## CaRh2GaSi [I4mm], at 10 GPa
PBEsol+DMFT results
electronic heat capacity coefficient γ: 4.475 mJ/(mol K²)

## CrNi₄ [I4/m, #87]
PBEsol+DMFT results
electronic heat capacity coefficient γ: 26.595 mJ/(mol K²)

## beta-nickel monoaluminide (NiAl), +3% shear strain between [110] and [001]
PBEsol+DMFT results
electronic heat capacity coefficient γ: 2.004 mJ/(mol K²)

## Ti4C2GeCd [P-6m2]
PBEsol+DMFT results
electronic heat capacity coefficient γ: 8.040 mJ/(mol K²)

## FeB (iron monoboride) [Cmcm, #63], +1.2% biaxial strain in the (001) plane
PBEsol+DMFT results
electronic heat capacity coefficient γ: 28.58 mJ/(mol K²)
measured: unstrained FeB (Pnma): Sommerfeld coefficient 10.33 mJ/(mol K²)

## TaNb₂Mo₃ [P4/mmm, #123]
PBEsol+DMFT results
electronic heat capacity coefficient γ: 9.246 mJ/(mol K²)

## Ta3W2Mo [Cmmm], (010) surface, 6.8 Å film
PBEsol+DMFT results
electronic heat capacity coefficient γ: 14.622 mJ/(mol K²)

## cubic niobium carbide (NbC)
PBEsol+DMFT results
electronic heat capacity coefficient γ: 1.844 mJ/(mol K²)
measured: Sommerfeld coefficient 2.6 mJ/(mol K²) (low-temperature specific heat)

## CaRh₃SiGe [P6̄m2, #187]
PBEsol+DMFT results
electronic heat capacity coefficient γ: 5.430 mJ/(mol K²)

## Ta3Mo2Fe [P4/mmm], (110) surface, 4.5 Å film
PBEsol+DMFT results
electronic heat capacity coefficient γ: 23.784 mJ/(mol K²)

## Hf5MoCo4 [P4/mmm]
PBEsol+DMFT results
electronic heat capacity coefficient γ: 43.46 mJ/(mol K²)

## ZrTi₂C [C2/m, #12]
PBEsol+DMFT results
electronic heat capacity coefficient γ: 9.800 mJ/(mol K²)

## Ru₂CuAl₃, (010)-oriented film, about 12 Å thick ({110} on the underlying cubic axes), with Ir for the outermost Ru
PBEsol+DMFT results
electronic heat capacity coefficient γ: 5.136 mJ/(mol K²)

## NbIrNi₄ [F4̄3m, #216]
PBEsol+DMFT results
electronic heat capacity coefficient γ: 28.386 mJ/(mol K²)

## Ir₂CoZn [R3m, #160], (112̄0) slab, 4.0 Å film
PBEsol+DMFT results
electronic heat capacity coefficient γ: 66.52 mJ/(mol K²)

## NiCuAl₂ [Fm3̄m, #225]
PBEsol+DMFT results
electronic heat capacity coefficient γ: 2.072 mJ/(mol K²)

## W₂CoPt₅ [Amm2, #38]
PBEsol+DMFT results
electronic heat capacity coefficient γ: 8.608 mJ/(mol K²)

## VRuIrPt [Pmmm, #47], on the lattice of VFeIrPt
PBEsol+DMFT results
electronic heat capacity coefficient γ: 5.500 mJ/(mol K²)

## MnSi4 [Im-3m]
PBEsol+DMFT results
electronic heat capacity coefficient γ: 18.520 mJ/(mol K²)

## Zr₃NiGe₂Si₂ [Pmm2, #25], at 20 GPa
PBEsol+DMFT results
electronic heat capacity coefficient γ: 7.080 mJ/(mol K²)

## LiZrIrNi [F4̄3m, #216]
PBEsol+DMFT results
electronic heat capacity coefficient γ: 2.296 mJ/(mol K²)

## CaFe2Si2 [I4/mmm], +2% uniaxial strain along [100]
PBEsol+DMFT results
electronic heat capacity coefficient γ: 45.670 mJ/(mol K²)

## Ir₂Co [C2/m, #12]
PBEsol+DMFT results
electronic heat capacity coefficient γ: 18.549 mJ/(mol K²)

## Ni3Se4 [R-3m], on the lattice of Pt3Se4
PBEsol+DMFT results
electronic heat capacity coefficient γ: 13.538 mJ/(mol K²)